DFT results

Calculations on Sc₃SnTe₂ in C2/m with r2SCAN+rVV10 yield a L* value of 69, a redness (a*) of 2, a b* of 2 and a colour coordinate C* (CIELAB) of 3.
With r²SCAN, we obtain for Ca₃Pd₂In₉ in Immm a L* value of 82, a redness (a*) of 2, a b* of 0.00 and a colour coordinate C* (CIELAB) of 2.
With r2SCAN+rVV10, we obtain for Ca₉Bi₃N₂ in P-3m1 a L* value of 55, a redness (a*) of 0.00, a b* of -19 and a colour coordinate C* (CIELAB) of 19.
With r²SCAN, we obtain for MgSc₅N₆ in C2/m a L* value of 56, a redness (a*) of -5, a b* of -3 and a colour coordinate C* (CIELAB) of 6.
Calculations on MgPt₂Si in Cmcm with r²SCAN yield a L* value of 75, a redness (a*) of 2, a b* of 1 and a colour coordinate C* (CIELAB) of 2.
Calculations on La₂Pd₆Ga in R-3m with r²SCAN yield a L* value of 77, a redness (a*) of -2, a b* of 0.00 and a colour coordinate C* (CIELAB) of 2.
With r²SCAN, we obtain for Ta2Pd8Ga in Immm a L* value of 80, a redness (a*) of 1, a b* of -2 and a colour coordinate C* (CIELAB) of 2.
With r²SCAN, we obtain for Ca3Ag9Ga2 in Immm a L* value of 90, a redness (a*) of 0.00, a b* of 2 and a colour coordinate C* (CIELAB) of 2.
With r²SCAN, we obtain for Mg₂TaAl₅ in I4/mmm a L* value of 83, a redness (a*) of 1, a b* of 0.00 and a colour coordinate C* (CIELAB) of 1.
Calculations on Hf2GaSb3 in P-4m2 with r²SCAN yield a L* value of 73, a redness (a*) of 2, a b* of -6 and a colour coordinate C* (CIELAB) of 6.
Calculations on SrPtZn2 in R-3m with r²SCAN yield a L* value of 82, a redness (a*) of -1, a b* of 13 and a colour coordinate C* (CIELAB) of 13.
With r²SCAN, we obtain for CaLaAgAu in F-43m a L* value of 76, a redness (a*) of 7, a b* of 13 and a colour coordinate C* (CIELAB) of 14.